{"formula": "RuS₂", "sg": "P6₃/mmc", "xc": "r2SCAN+D3(BJ)", "unit cell volume [Å³]": 106.2, "number of atoms in the cell": 6, "volume per atom [Å³]": 17.70}
{"formula": "Eu₂SiS₄", "sg": "P2₁", "xc": "r2SCAN+rVV10", "cell volume V (14 atoms) [Å³]": 324.8}
{"formula": "K3NbS4", "sg": "Pnma", "xc": "r2SCAN+rVV10", "unit-cell volume [Å³]": 916.8, "number of atoms in the cell": 32, "volume per atom [Å³]": 28.65}
{"formula": "CsPbF3", "sg": "Amm2", "xc": "vdW-DF-cx", "volume of the unit cell (Z = 4) [Å³]": 450.0}
{"formula": "BiBa₂At", "sg": "Fd3̄m", "xc": "r2SCAN+rVV10", "unit cell volume [Å³]": 3042, "number of atoms in the cell": 64, "volume per atom [Å³]": 47.53}
{"formula": "KAuSe", "sg": "Cmcm", "xc": "DFT (LDA)", "volume of the unit cell [Å³]": 322.3, "number of formula units Z": 4, "volume per atom [Å³]": 26.86}
{"formula": "Ag₃TlBr₆Cl₂", "sg": "C2/m", "xc": "r2SCAN+rVV10", "cell volume [Å³]": 644.6, "number of atoms in the cell": 24}
{"formula": "Pt₅PdSc₄", "sg": "C2/m", "xc": "DFT-r2SCAN", "unit cell volume (Z = 2) [Å³]": 353.4}
{"formula": "AlLiO₂", "sg": "P6₃/mmc", "xc": "DFT-PBE", "unit cell volume (Z = 2) [Å³]": 80.07, "volume per atom [Å³]": 10.01}
{"formula": "Ga₃Zn₄AuBa₂", "sg": "P4̄m2", "xc": "DFT-r2SCAN", "unit cell volume [Å³]": 221.3, "number of atoms in the cell": 10}
{"formula": "BiCd₂PTe₆", "sg": "P31m", "xc": "DFT-PBE", "volume of the unit cell [Å³]": 316.8, "number of atoms in the cell": 10}
{"formula": "PbSnGe₂", "sg": "Cm", "xc": "DFT-PBEsol", "volume of the unit cell (Z = 6) [Å³]": 715.4}
{"formula": "Ni3SnSe4", "sg": "Amm2", "xc": "PET-OMat-S (machine-learned potential)", "volume of the unit cell (Z = 2) [Å³]": 345.0, "volume per atom [Å³]": 21.56}
{"formula": "Y₂SrTe₄", "sg": "Cmcm", "xc": "DFT-HSE06", "volume of the unit cell (Z = 4) [Å³]": 964.5, "volume per atom [Å³]": 34.45}
{"formula": "Bi₃AsS₃", "sg": "P2₁/m", "xc": "PET-MAD-S 1.6 (machine-learned potential)", "conventional cell volume (Z = 2) [Å³]": 388.6}
{"formula": "Bi₂YLaO₄Se₂", "sg": "Amm2", "xc": "DFT-PBEsol", "unit cell volume [Å³]": 365.6, "number of atoms in the cell": 20}